amorphous SiO<sub>2</sub>/largely crystalline HfO<sub>2</sub> with a mixed oxide layer of 50% Sc and 50% Te; r2SCAN with HSE06's opening (remark: a learned potential made the glass); theoretical slab gap: 4.379 eV
LaRh<sub>2</sub>Ga [R-3m, rhombohedral]; r2SCAN meta-GGA; interband ε2 (0.5 eV): 36; interband ε2 (0.75 eV): 45; interband ε2 (1 eV): 36; interband ε2 (1.25 eV): 33; interband ε2 (1.5 eV): 29; interband ε2 (2 eV): 23
Ba<sub>4</sub>CaTi<sub>5</sub>O<sub>15</sub> [P4/mmm, tetragonal]; HSE06 hybrid DFT; theoretical band gap: 3.2 eV
Al<sub>3</sub>N<sub>2</sub>P [Cm, monoclinic], Si-for-Al substitution (site 5 of 6), 1/36 substitution; DFT-LDA (remark: doubtful: it includes the strain energy of another functional's geometry); substitution energy: 1.0 eV
4H-SiC, complex formed by a S-for-C substitution and the O interstitial; r2SCAN meta-GGA (remark: S_C–O_i(+2) is lower with its parts further apart); transition level above valence band (+2/0): 0.96 eV
K2SnP2 [Ibam]; r2SCAN+rVV10; mean Bader basin volume (K): 23.8 Å³; mean Bader basin volume (Sn): 21.1 Å³; mean Bader basin volume (P): 42.8 Å³
Nb<sub>2</sub>O<sub>5</sub>(001) on an Ag<sub>2</sub>O(110) substrate; r2SCAN+rVV10 with HSE06 band edges; valence offset (film less substrate): -1.89 eV; conduction offset (film less substrate): 1.19 eV
Fe<sub>2</sub>CoGe [P4/mmm, tetragonal], constrained to the Fe<sub>2</sub>SiGe lattice; r2SCAN+SOC; theoretical band gap: 0.0 eV